Calculated properties

Q: What does r2SCAN give for TlGeBrF6 (P1)?
A: The Tl 6s orbital occupancy per atom is 0.9, the mean energy of the filled thallium 6s states measured from the valence band edge is -5.20 eV, the Tl 6p orbital occupancy per atom is 0.6, the mean energy of the filled thallium 6p states measured from the valence band edge is -3.12 eV, the Ge 4s orbital occupancy per atom is 0.5 and the mean energy of the filled germanium 4s states measured from the valence band edge is -7.63 eV.

Task: estimate the r2SCAN result for the (111) Ga2Os surface (Fddd).
Answer: work function φ 4.56 eV

Q: What does r2SCAN + SOC give for electrons as charge carriers in UNa2Te2O10 (C2/m) (remark: The electrons are so heavy that they may hop rather than move in bands, which the calculation assumes)?
A: The thermopower at 300 K for a doping level of 1e+18 cm⁻³ is -767 μV/K, the thermopower at 300 K for a doping level of 1e+19 cm⁻³ is -569 μV/K, the thermopower at 300 K for a doping level of 1e+20 cm⁻³ is -369 μV/K and the thermopower at 300 K for a doping level of 1e+21 cm⁻³ is -162 μV/K.

Task: estimate the r2SCAN result for a C_i-As_Si pair in c-elemental silicon.
Answer: (+/0) thermodynamic transition level above the valence band edge 0.45 eV and (0/-) thermodynamic transition level above the valence band edge 0.58 eV

Task: estimate the r2SCAN+rVV10 result for C13H22N2O2 (P-1).
Answer: formation energy per atom -0.26 eV atom⁻¹

Q: What does r2SCAN give for Al2Ir2FeCrTi2 (P-4m2)?
A: The Ir 5d orbital occupancy per atom is 8.0, the occupied Ir 5d band center relative to the Fermi level is -3.79 eV, the Al 3p orbital occupancy per atom is 2.5 and the occupied Al 3p band center relative to the Fermi level is -3.85 eV.

Q: What does r2SCAN give for GaCd2NaS4 (I-42m)?
A: The E_above_hull is 10 meV per atom, the cohesive energy is 3.20 eV atom⁻¹ and the mass per unit volume is 3.82 g/cm3.

Task: estimate the r2SCAN+rVV10 result for Tl4Y3BiSe8 (R-3m).
Answer: theoretical band-gap energy (incl. SOC) 0.13 eV

Task: estimate the HSE06 result for MoPd (R-3m).
Answer: theoretical bandgap 0.00 eV

Task: estimate the r2SCAN + SOC result for electrons as charge carriers in actinium oxybromide (AcOBr) (P4/nmm).
Answer: (S²σ/τ)_max at T = 300 K 3.2 ×10¹⁰ W/(m K² s), (S²σ/τ)_max at T = 600 K 8.8 ×10¹⁰ W/(m K² s) and (S²σ/τ)_max at T = 900 K 16 ×10¹⁰ W/(m K² s)

Task: estimate the r2SCAN + SOC result for GaMnFe2 (Immm).
Answer: μ₀M_spin 1.92 T

Q: What does HSE06 give for C17H11N3O3 (P21)?
A: The theoretical smallest direct band-gap energy Eg,dir is 2.73 eV and the theoretical band-gap energy (incl. SOC) is 2.69 eV.